- orthorhombic AgIn2SbTe2 [#36]: r2SCAN + spin-orbit coupling (remark: The undoped crystal's own electrons and holes change the coefficient by 10 μV/K or more up to 10¹⁸ per cm³ at 300 K, up to 10¹⁹ at 600 K and up to 10²⁰ at 900 K, and the second set's often at heavier doping and lower temperature too. Those values, of which some even have their sign reversed, hang on the gap, and on giving electrons and holes the same relaxation time. r2SCAN usually makes a gap too narrow. HSE06 gives these bands a gap of 0.35 eV) thermoelectric power of the undoped crystal at 300 K -166 μV K⁻¹, thermoelectric power of the undoped crystal at 600 K -113 μV K⁻¹, thermoelectric power of the undoped crystal at 900 K -110 μV K⁻¹
- Ba2Zn2P2O [C2/m]: r2SCAN + spin-orbit coupling (remark: The undoped crystal's own electrons and holes change the coefficient by 10 μV/K or more up to 10¹⁸ per cm³ at 900 K, and the second set's often at heavier doping and lower temperature too. Those values hang on the gap, and on giving electrons and holes the same relaxation time. r2SCAN usually makes a gap too narrow. HSE06 gives these bands a gap of 1.61 eV) intrinsic S(600 K) along the σ_max axis -511 μV K⁻¹, intrinsic S(900 K) along the σ_max axis -297 μV K⁻¹, Seebeck coefficient S of the undoped material at 600 K along the axis of second-highest conductivity -450 μV K⁻¹, Seebeck coefficient S of the undoped material at 900 K along the axis of second-highest conductivity -420 μV K⁻¹, Seebeck coefficient S of the undoped material at 600 K along the principal axis of lowest conductivity -373 μV K⁻¹, Seebeck coefficient S of the undoped material at 900 K along the principal axis of lowest conductivity -317 μV K⁻¹
- orthorhombic Na3AgO2 [#72]: r2SCAN + spin-orbit coupling thermoelectric power of the undoped crystal at 900 K -244 μV K⁻¹
- orthorhombic Ca4BiNTe [#63]: r2SCAN + spin-orbit coupling (remark: The undoped crystal's own electrons and holes change the coefficient by 10 μV/K or more up to 10¹⁸ per cm³ at 900 K, and the second set's often at heavier doping and lower temperature too. Those values hang on the gap, and on giving electrons and holes the same relaxation time. r2SCAN usually makes a gap too narrow. HSE06 gives these bands a gap of 0.87 eV) Sa (undoped, 300 K) -400 μV K⁻¹, Sa (undoped, 600 K) -208 μV K⁻¹, Sa (undoped, 900 K) -139 μV K⁻¹, undoped b-axis Seebeck coefficient at 300 K 757 μV K⁻¹, undoped b-axis Seebeck coefficient at 600 K 390 μV K⁻¹, undoped b-axis Seebeck coefficient at 900 K 270 μV K⁻¹